Computed values

| compound | space group | theory | result |
|---|---|---|---|
| monoclinic Hf3Pt4Sc | Pm | r2SCAN | bulk resistivity times mean free path along the axis where the product is largest 17.9 ×10⁻¹⁶ Ω m² |
| Rh2PtCu | I-4m2 | r2SCAN | bulk resistivity times mean free path along the axis where the product is largest 15.3 ×10⁻¹⁶ Ω m² |
| TiW | P21/m | r2SCAN | bulk resistivity times mean free path along the axis where the product is largest 12.3 ×10⁻¹⁶ Ω m² |
| Ca2FeGe2 | C2/m | r2SCAN | bulk resistivity times mean free path along the axis where the product is largest 269 ×10⁻¹⁶ Ω m² |
| tetragonal AuPd8 | I4/mmm | r2SCAN | bulk resistivity times mean free path along the axis where the product is largest 6.98 ×10⁻¹⁶ Ω m²; transport spin polarization 8 % |
| Ba2Au2Ge | C2/m | r2SCAN | bulk resistivity times mean free path along the axis where the product is largest 159 ×10⁻¹⁶ Ω m² |
| tetragonal Cu5ScSn2 | P4/mmm | r2SCAN | bulk resistivity times mean free path along the axis where the product is largest 14.6 ×10⁻¹⁶ Ω m² |
| orthorhombic Au14PtSn | Amm2 | r2SCAN | bulk resistivity times mean free path along the axis where the product is largest 15.3 ×10⁻¹⁶ Ω m² |
| orthorhombic Al5LaRh2 | Immm | r2SCAN | bulk resistivity times mean free path along the axis where the product is largest 23.0 ×10⁻¹⁶ Ω m² |
| YRhBi2 | P4/nmm | r2SCAN+rVV10 | bulk resistivity times mean free path along the axis where the product is largest 27.5 ×10⁻¹⁶ Ω m²; transport spin polarization 9 % |
| monoclinic Ca2Pd2Sb | C2/c | r2SCAN | bulk resistivity times mean free path along the axis where the product is largest 41.2 ×10⁻¹⁶ Ω m² |
| monoclinic AgSnSrTe3 | P21/m | r2SCAN+rVV10 | bulk resistivity times mean free path along the axis where the product is largest 113 ×10⁻¹⁶ Ω m² |
| tetragonal AgCa2Ir | P4/mmm | r2SCAN | bulk resistivity times mean free path along the axis where the product is largest 20.3 ×10⁻¹⁶ Ω m² |
| AsTe2 | P-3m1 | r2SCAN+rVV10 | bulk resistivity times mean free path along the axis where the product is largest 8.13 ×10⁻¹⁶ Ω m² |
| hexagonal La5Sn3Y | P63/mcm | r2SCAN | bulk resistivity times mean free path along the axis where the product is largest 54.6 ×10⁻¹⁶ Ω m²; transport spin polarization 9 % |
| monoclinic CuPd4Sb | C2/m | r2SCAN | bulk resistivity times mean free path along the axis where the product is largest 16.5 ×10⁻¹⁶ Ω m² |
| Ba3AuSn3 | C2/m | r2SCAN | bulk resistivity times mean free path along the axis where the product is largest 225 ×10⁻¹⁶ Ω m² |
| orthorhombic PtSc2Zn3 | Fmmm | r2SCAN | bulk resistivity times mean free path along the axis where the product is largest 25.1 ×10⁻¹⁶ Ω m² |
| triclinic Cu5Pd4Ta | P-1 | r2SCAN | bulk resistivity times mean free path along the axis where the product is largest 21.3 ×10⁻¹⁶ Ω m² |
| BaMg4Au | Pmma | r2SCAN | bulk resistivity times mean free path along the axis where the product is largest 34.8 ×10⁻¹⁶ Ω m² |
| orthorhombic AgInSn | Ima2 | r2SCAN | bulk resistivity times mean free path along the axis where the product is largest 11.8 ×10⁻¹⁶ Ω m² |
| rhombohedral In2La6RhRu | R-3 | r2SCAN | bulk resistivity times mean free path along the axis where the product is largest 36.9 ×10⁻¹⁶ Ω m² |
| tetragonal ordered BaZn2In1.5Ga0.5 | P-4m2 | r2SCAN | bulk resistivity times mean free path along the axis where the product is largest 21.3 ×10⁻¹⁶ Ω m² |
| Sr2ScP2 | Ibam | r2SCAN+rVV10 | bulk resistivity times mean free path along the axis where the product is largest 547 ×10⁻¹⁶ Ω m² |